* dehydroxylated pyrophyllite (Al2Si4O11) in P-1: r2SCAN+rVV10 Δa/a_0 in percent at a ΔV/V_0 of 1% 0.17, per cent change in b-axis length for a unit-cell volume change of 1 per cent 0.13, percentage lattice strain Δc/c at 1% volume dilatation 0.66
* CaAs3 in P-1: r2SCAN meta-GGA C44 28.4 GPa, C55 31.4 GPa, C66 29.6 GPa, C14 2.8 GPa, C15 -6.0 GPa, C16 -4.5 GPa
* TlCuHfSeS2 in Cmcm: r2SCAN meta-GGA effective mass of holes in the a direction 0.27 mₑ, m_h* along c 0.73 mₑ, b-axis hole mass m_h,b 47 mₑ
* NbTa2N3 in P-6: PET-OMat-S (machine-learned potential) V/N 11.6 Å³/atom
* CuAg2SrF6 in P2_1/c: r2SCAN meta-GGA electron effective mass for density of states calculations 11 mₑ, conduction band effective density of states N_c at 300 K 8.7e+20 per cm³, energy offset of the next same-spin conduction band 0.00 eV, energy separation to the opposite-spin conduction band minimum 0.69 eV, m_h 16 mₑ, m*_DOS,h 9.6 mₑ
* Zr2MgAg2F14 in C2/m: r2SCAN meta-GGA C11 155 GPa, C12 30.3 GPa, C13 56.3 GPa, C22 203 GPa, C23 54.2 GPa, C33 96.9 GPa
* NiB2O4 in I-42d: r2SCAN+U minimum B–O interatomic distance 1.45 Å, minimum Ni–O interatomic distance 1.94 Å
* Sc8Ge3AsTe4 in R-3m: r2SCAN meta-GGA Te 5p PDOS at E_F (states/eV/Te atom) 0.047
* VMn2Na2Te6 in C2/m: r2SCAN+rVV10 n(Mn 3d) per atom summed over filled states 5.4, Mn 3d-band center vs. E_F (occupied states) -3.59 eV, n(V 3d) per atom summed over filled states 3.8, V 3d-band center vs. E_F (occupied states) -1.42 eV, n(Te 5s) per atom summed over filled states 1.8, Te 5s-band center vs. E_F (occupied states) -11.16 eV
* hexagonal Ru (10-10) with a monoclinic Ni3Sn4 (100) overlayer: r2SCAN+rVV10 interfacial work of separation 3.76 J m⁻², d_min (film–substrate) 2.32 Å, work function difference (Ni3Sn4 minus Ru) -0.53 eV
* theta-alumina in C2/m, defect pair of an aluminum vacancy and a gallium atom occupying an aluminum lattice site: HSE06 hybrid DFT (remark: Ga_Al–v_Al(-3) may not be converged) defect magnetic moment μ in the q = -3 state 0 μB
* CdAg2SiTeSe3 in Cm, silicon vacancy: r2SCAN+rVV10 with HSE06 band edges charge-state transition level (2+/0) referenced to the VBM 0.27 eV, charge-state transition level (2+/0) under the CBM 0.94 eV
* PbHCl3 in P-1: r2SCAN+rVV10 energy separation between the two highest valence bands 0.28 eV
* Sn2CdNa6 in C2/m: r2SCAN meta-GGA formation energy per atom -0.24 eV atom⁻¹
* ZrAs2O6F2 in P-3m1: rVV10 m_e* 0.57 mₑ
* Au2NiTi in Pmmn: r2SCAN meta-GGA n(Ti 3d) per atom summed over filled states 2.9, Ti 3d-band center vs. E_F (occupied states) -2.38 eV, n(Ni 3d) per atom summed over filled states 8.9, Ni 3d-band center vs. E_F (occupied states) -1.62 eV, n(Au 5d) per atom summed over filled states 9.6, Au 5d-band center vs. E_F (occupied states) -5.44 eV
* Ca2V2O7 in C2/m: r2SCAN meta-GGA phonon cutoff frequency 993 cm⁻¹, zone-center wavenumber ν_LO of the highest longitudinal mode 993 cm⁻¹, arithmetic mean of the phonon frequencies 383 cm⁻¹, Debye temperature Θ_D based on the mean phonon frequency ⟨ω⟩ 735 K, maximum phonon gap 246 cm⁻¹, zero-point energy (ZPE) 71.3 meV per atom
* KReO3 in Cmmm: r2SCAN meta-GGA V/N 12.7 Å³/atom
* Ba4Sb6O19 in I23, antimony vacancy, optimal growth conditions for forming the defect: r2SCAN with HSE06 band edges formation energy (charge +1, Fermi level at VBM) 7.93 eV, formation energy (charge -1, Fermi level at VBM) 8.91 eV, formation energy (charge -3, Fermi level at VBM) 12.26 eV, formation energy (charge -4, Fermi level at VBM) 14.60 eV, formation energy (charge -5, Fermi level at VBM) 17.23 eV
* zinc-blende GaAs in F-43m, Be on Ga's site next to interstitial Li: HSE06 hybrid DFT defect magnetic moment μ in the q = 0 state 0 μB
* ordered Al2Se1.5S0.5Te in C2: PET-MAD-S 1.6 (machine-learned potential) (remark: doubtful: this method may have relaxed the cell to another structure than the given one) wavenumber of the lowest-lying optical phonon at the Brillouin zone centre (negative if imaginary) -28.18 cm⁻¹
* RhNiLa3 in C2/m: r2SCAN meta-GGA C11 43.4 GPa, C12 33.0 GPa, C13 26.5 GPa, C22 71.1 GPa, C23 28.1 GPa, C33 54.1 GPa
* SnPd2 in Pnma: r2SCAN meta-GGA bulk resistivity times mean free path along the axis where the product is largest 18.2 ×10⁻¹⁶ Ω m²
* Hf2ZrPd4P4 in Pm: r2SCAN meta-GGA C46 -1.3 GPa